Simulation summary

TaVSi2Sb2 in P4mm was studied in HSE06, where its cell volume (6 atoms) equals 101.9 Å³.

Within r2SCAN+U, Li₂PbNiO₄ in P2/c is found to have a cell volume (16 atoms) of 165.9 Å³.

Li₂CaSiO₄ (lithium calcium silicate) in I4̄2m was studied in r2SCAN, where its cell volume (16 atoms) equals 163.5 Å³.

Zr₂ZnSi in P4/mmm was studied in PBEsol, where its cell volume equals 69.98 Å³ and its number of atoms in the cell equals 4.

NbNi₄Ga in P1̄ was studied in r2SCAN, where its cell volume (6 atoms) equals 73.04 Å³ and its volume per atom equals 12.17 Å³.

Within r2SCAN, CrAuAl₂ in P3̄m1 is found to have a cell volume (20 atoms) of 329.4 Å³.

WNbCSn in P6̄m2 was studied in rev-vdW-DF2, where its cell volume (Z = 2) equals 122.6 Å³ and its volume per atom equals 15.32 Å³.

Within rev-vdW-DF2, Ge₂Bi₃SbTe₈ in Cm is found to have a cell volume of 919.2 Å³, a number of atoms in the cell of 28 and a volume per atom of 32.83 Å³.

Within r2SCAN+D3(BJ)-ATM+SOC, W₄Ti₃ in R3m is found to have a cell volume (hexagonal axes, 21 atoms) of 333.0 Å³.

Within r2SCAN, Cs₂SnBr₃ClI₂ in Fmm2 is found to have a cell volume of 1417 Å³ and a number of formula units Z of 4.

Within PBE, GaNbO₄ (gallium niobate) in Cmmm is found to have a cell volume of 136.6 Å³ and a number of formula units Z of 2.

Gd₃ZrO in P4̄m2 was studied in r2SCAN, where its cell volume equals 118.0 Å³ and its number of atoms in the cell equals 5.